Compound	Space group	Case	Functional	Result	measured
indium gallium zinc oxide (InGaZnO₄)	R3m	under biaxial strain of -3% in the (112̄0) plane	GAM	calculated band gap Eg 1.50 eV	unstrained InGaZnO4 (phase not stated): band gap 3.4 eV
Li₂Ca₂Si₂O₇	P6₁22	-	r2SCAN meta-GGA	formation energy relative to the convex hull 8 meV/atom; cohesive energy per atom 5.86 eV per atom; crystallographic density Dx 2.83 g cm⁻³	-
cesium barium manganese bromide Cs₂BaMnBr₆	Fm3̄m	-	HSE06 hybrid DFT	size of the largest magnetic moment inside any manganese atomic sphere 4.54 μ_B	-
platinum indium sulfide Pt₅In₂S₆	P2₁/c	-	r2SCAN meta-GGA	formation energy relative to the convex hull 93 meV/atom; cohesive energy per atom 4.43 eV per atom; crystallographic density Dx 8.64 g cm⁻³; formation energy per atom including spin-orbit coupling -0.492 eV per atom	-
tetragonal MoO₂(100)/Ni₃S₂(101̄1)	-	-	r²SCAN+rVV10	interface separation energy 0.655 J/m^2; shortest distance across the interface 1.92 angstrom; junction contact potential 1.46 eV	-
C₆H₁₂N₂S₄	C2/m	-	r²SCAN+rVV10	EFG tensor eigenvalue Vzz for N -7.43 ×10²¹ V/m²; EFG asymmetry (N) 0.91; magnitude of the N quadrupole coupling constant 3.67 MHz; highest N NQR frequency 3.59 MHz	-
CuSn(NH3)2(OH)6	P-1	-	r²SCAN+rVV10	B/G 2.43; longitudinal acoustic velocity 4.53 km/s; transverse sound velocity 2.34 km/s; average elastic wave velocity vm 2.62 km/s; Debye temperature θD 397 K; theoretical minimum κL 1.3 W m⁻¹ K⁻¹	-
Ba2Fe2O5	P1	(011) surface	r2SCAN meta-GGA	surface energy σ 0.84 J/m^2	-
InAlGaAs₂P	Cm	-	HSE06 hybrid DFT	mixing energy relative to InAl₂As₂P and InGa₂As₂P in the P3m1 structure 1.505 meV/atom	-
intermetallic Zr₃TaCo₈	R3m	-	r2SCAN meta-GGA	mean Bader effective charge QB of Zr 1.43 e; mean Bader effective charge QB of Ta 0.81 e; mean Bader effective charge QB of Co -0.64 e	-
Sc₁₀As₃P₃	P6̄2m	-	r2SCAN meta-GGA	N(EF) 0.67 per eV per atom	-
alpha-trisilicon tetranitride	-	B_N, crystallographic site 2a located at 0, 0, 0.29	r²SCAN with HSE06 band edges	number of unpaired electrons (q = +2) 2; number of unpaired electrons (q = +1) 1; number of unpaired electrons (q = 0) 0.00; number of unpaired electrons (q = -1) 1; number of unpaired electrons (q = -2) 0.00	-
C₁₄H₂₆N₄O₁₀	P1̄	-	r²SCAN+rVV10	atomic volume 8.1 Å3/atom	-
magnesium zinc oxide Mg₃ZnO₄	R3̄m	-	r²SCAN+U, scaled to measurement	Mn²⁺ emission energy (r2SCAN+U) 1.73 eV	-
La3Pt4Al2	C2/m	-	r2SCAN meta-GGA	CIELAB lightness L* 74; colour parameter a* 4; CIELAB b* 6; chroma (C*ab) 7	-
V2CuAu	P4mm	-	r2SCAN meta-GGA	N(EF) 0.15 per eV per atom	-